- LaHI2 (space group R3m): r2SCAN with spin–orbit coupling electronic band gap at the r2SCAN+SOC level 3.23 eV
- trigonal Mg10ZnIn6 (space group #162): r2SCAN reflectivity (450 nm) 82 %, reflectivity (550 nm) 82 %, reflectivity (633 nm) 83 %, reflectivity (650 nm) 83 %
- tetragonal Sn3Ge2Si (100) surface (space group #119), 8.6 Å thick hydrogen-passivated film: PET-OMat-S (machine-learned potential) surface energy γ relative to the bulk crystal and gas-phase H2 0.300 J m⁻²
- orthorhombic Ni14PdCu (space group #38): r2SCAN magnetic moment 0.64 μB per atom
- trigonal CsGeBiCl6 (space group #149): HISS calculated bandgap 4.43 eV
- cubic ordered ZnTe0.25Se0.75 (space group #215), Te 3d5/2 core level: HSE06 binding energy EB (E_VBM = 0) 568.79 eV
- matlockite-type strontium fluorochloride: r2SCAN+rVV10 formation energy -3.68 eV per atom
- 8H-zinc sulfide, H(i) center: r2SCAN with HSE06 band edges zero-phonon line (ZPL) for hole capture at q = -1 1.73 eV, E_rel (h⁺ capture at q = -1) 0.75 eV, ⟨ħω⟩ (h⁺ capture, initial q = -1) 22 meV, lower-bound Huang-Rhys factor for capture of a hole by the defect with charge -1 33.9, classical energy barrier for hole capture by multiphonon emission at charge -1 0.32 eV, luminescence band maximum for radiative capture of a hole by the defect with charge -1 0.98 eV
- tetragonal Pb6HgTe7 (space group #139): vdW-DF3-opt1 (remark: doubtful: it includes the strain energy of another functional's geometry) formation energy -0.32 eV per atom
- CoPS (space group Pca21): r2SCAN Frohlich constant for electrons 0.266, binding energy of the electron polaron 14 meV, polaronic electron mass 2.4 m_0, effective LO phonon energy ħω_LO 52 meV
- fcc Ni (110)/orthorhombic NiSi (001) junction: r2SCAN+rVV10 work of separation W_sep 4.35 J m⁻², shortest interatomic distance across the interface 2.27 Å, Φ(Ni) − Φ(NiSi) -0.282 eV
- orthorhombic Ti3Ge (130) surface (space group #63): r2SCAN workfunction 4.32 eV
- orthorhombic CsCoUS3 (space group #63): r2SCAN+rVV10 absolute value of the nuclear quadrupole coupling constant of cobalt 46.7 MHz, highest ν_NQR(Co) 9.81 MHz
- tetragonal LaCo4Ge4 (space group #87): r2SCAN formation energy -0.26 eV per atom
- tetragonal NaGaGeO4 (space group #82), Al(Ga) center, 1 of 5 replaced: WC calculated maximum bandgap in the neighbourhood of the Fermi energy 3.597 eV, calculated HOMO-LUMO gap 3.597 eV
- MgNbNi2 (space group Fm-3m): HISS mean density of states in a window of roughly ±0.2 eV centred on EF 0.733 states/eV per atom, average Fermi velocity 3.942 10⁵ m/s